Calculated properties

At the r2SCAN+U level, Ba₂O₆PaPu (P2₁/c, no. 14) shows a V/N of 17.4 Å3/atom.